DFT results

Task: estimate the r²SCAN result for strontium bismuth palladium oxide (Sr2BiPdO6) (P2_1/c, No. 14).
Answer: total spin moment 0.00 μB/formula unit

Task: estimate the r2SCAN+rVV10 result for potassium tin selenide (K2Sn2Se5) (C2/c, No. 15).
Answer: total spin moment 0.00 μB/formula unit

Q: What does r2SCAN+rVV10 give for LiCeZnAs2 (P3m1) (remark: the magnetic order is undecided)?
A: The total spin moment is 0.00 μB/formula unit.

Q: What does PBEsol+SOC give for sodium molybdenum gallium fluoride (NaMoGa2F6) (Fm-3m, No. 225) (remark: another spin order may be lower)?
A: The total spin moment is 3.00 μB/formula unit.

Q: What does GGA-PBE give for KSbF6 (potassium hexafluoroantimonate) (P4_2/mcm, No. 132)?
A: The total spin moment is 0.00 μB/formula unit.

Q: What does r2SCAN+rVV10 give for Ca5In2Bi6 intermetallic (Pbam, No. 55)?
A: The total spin moment is 0.00 μB/formula unit.

Q: What does r²SCAN give for tantalum manganese germanide (TaMnGe) (P-62m, No. 189) (remark: the magnetic order is undecided)?
A: The total spin moment is 0.8 μB/formula unit.

Task: estimate the r²SCAN result for HfAs2O7 (hafnium pyroarsenate) (P-1, No. 2).
Answer: total spin moment 0.00 μB/formula unit

Task: estimate the r2SCAN+rVV10 result for Zn10Fe3P11S36 (P1).
Answer: total spin moment 3.0 μB/formula unit

Task: estimate the r2SCAN+U result for MoV2SiO6 (P1, No. 1).
Answer: total spin moment 2.0 μB/formula unit

Task: estimate the r²SCAN result for CoPdGe (P-62m).
Answer: total spin moment 0.00 μB/formula unit

Task: estimate the GGA-PBEsol result for Co4PtNi5 intermetallic (C2/m, No. 12) (remark: another spin order may be lower).
Answer: total spin moment 10.38 μB/formula unit

Task: estimate the r²SCAN result for MnCr6Al6 intermetallic (Immm, No. 71) (remark: doubtful; another spin order may be lower).
Answer: total spin moment 4.47 μB/formula unit

Q: What does r²SCAN give for Fe3Sn7 intermetallic (Im-3m, No. 229)?
A: The total spin moment is 0.00 μB/formula unit.

Task: estimate the r2SCAN+U+rVV10 result for nickel iridium chloride (NiIrCl5) (P-3, No. 147).
Answer: total spin moment 0.00 μB/formula unit

Q: What does r²SCAN give for TiPt3 intermetallic (P6_3/mmc, No. 194)?
A: The total spin moment is 0.00 μB/formula unit.

Task: estimate the r2SCAN+rVV10 result for Ti3NbC4 (R-3m).
Answer: total spin moment 0.00 μB/formula unit

Task: estimate the r²SCAN result for TiMn2AlC2 (P63/mmc).
Answer: total spin moment 0.00 μB/formula unit

Q: What does r²SCAN give for BaRh2 intermetallic (P6_3/mmc, No. 194)?
A: The total spin moment is 0.00 μB/formula unit.

Q: What does r²SCAN give for Rb2GeSe3 (C2/m, No. 12)?
A: The total spin moment is 0.00 μB/formula unit.

Task: estimate the revTPSS result for B2 RuGa (Pm-3m).
Answer: total spin moment 0.00 μB/formula unit

Task: estimate the r²SCAN result for GdAlO3 (gadolinium aluminate) (R-3c, No. 167) (remark: other calculations of this phase find no net moment).
Answer: total spin moment 7.0 μB/formula unit

Task: estimate the r²SCAN result for Nb2FeLaO7Br (P4/mmm, No. 123) (remark: another spin order may be lower).
Answer: total spin moment 4.07 μB/formula unit

Q: What does GGA-PBE give for Cs2CdCl4 (cesium tetrachlorocadmate) (Fddd, No. 70)?
A: The total spin moment is 0.00 μB/formula unit.